Computed values

According to r2SCAN+rVV10 with HSE06 band edges, P6_3mc CdS(11-20) with an Immm LiC(112) overlayer has a valence offset (film less substrate) of -1.30 eV and a conduction offset (film less substrate) of 1.16 eV.
At the SCAN+rVV10 level, ScZn2Ge (space group P4/mmm) shows a volume of 15.9 Å³/atom.
At the r2SCAN-L level, Nb substituting for Ta in Ta2W3C5 (space group P-6m2) (25% Nb) shows a density of states within about 0.4 eV of the Fermi level of 0.437 states/eV per atom.
According to r2SCAN+rVV10, HgMn4S8 (space group P-1) has a magnetic moment of 0.00 μB/atom.
At the DFT (r2SCAN) level, RuOsP4 (space group P2/m) shows an elastic constant (C46) of 1.1 GPa.
At the r2SCAN+rVV10 level, amorphous Al59Hf26Si15 oxynitride with 32% N (remark: a learned potential made the glass) shows a harmonic heat capacity (500 K) of 0.580 J/(g K) and a harmonic heat capacity (600 K) of 0.609 J/(g K).
At the DFT (r2SCAN) level, Ca3PdSi3 (space group Cmcm) shows an electrons per atom (filled shells, Pd 4d) of 9.4, a band centre from the Fermi level (filled shells, Pd 4d) of -3.52 eV, an electrons per atom (filled shells, Si 3p) of 3.6 and a band centre from the Fermi level (filled shells, Si 3p) of -2.50 eV.
At the DFT (r2SCAN) level, WRh3Zn2 (space group P4/mmm) shows a reflectance (450 nm) of 54 %, a reflectance (550 nm) of 61 %, a reflectance (633 nm) of 60 % and a reflectance (650 nm) of 60 %.
At the r2SCAN+rVV10 with HSE06 band edges level, ZrSiTe/monolayer WSe2 (remark: this method failed a lab check: a barrier's change between two contacts, against spectra) shows an electron barrier of 1.42 eV and a hole barrier of 0.332 eV.
According to DFT (r2SCAN), Sr2YN2 (space group Pmmn) has a volume of 22.8 Å³/atom.
According to DFT (r2SCAN), the (0 0 1) surface of beta-YF3-type ytterbium(III) fluoride (2 F termination above F, from the bulk band edges) has a surface electron affinity of 6.62 eV.
According to r2SCAN+rVV10 shifted to the HSE06 gap, Rb2K5O2I3 (space group I4/mmm) has a calculated onset above band gap of 0.14 eV, an onset of direct absorption at 10 per μm of 5.02 eV, a direct absorption at 589 nm of 0.00 per μm and an efficiency of an ideal solar cell 0.5 μm thick by direct absorption of 10.4 %.
At the DFT (r2SCAN) level, the (11-20) surface of BaGdO2 (space group R-3m) (3.5 Å film) shows a density of states within about 0.2 eV of the Fermi level of 0.254 states/eV per atom, a spin polarisation near the Fermi level of 62.14 % and a largest spin moment on one atom of 6.849 μB.
At the DFT (r2SCAN) level, Ta2Cr4Zn3C3 (space group C2/c) shows a resistivity times mean free path along worst axis of 102 ×10⁻¹⁶ Ω m².
At the DFT (r2SCAN) level, PbGaTaO5 (space group C2/c) shows an electron density of states mass of 2.5 m_e, an effective density of conduction states at 300 K of 9.8e+19 per cm³, a distance to the next conduction band of 0.18 eV, a hole mass of 0.77 m_e, a hole density of states mass of 0.87 m_e and an effective density of valence states at 300 K of 2e+19 per cm³.
According to PET-MAD-S 1.6 (machine-learned potential), CsKLuInCl6 (space group R3) (remark: without LO-TO splitting) has a highest zone-center phonon of 261 cm-1.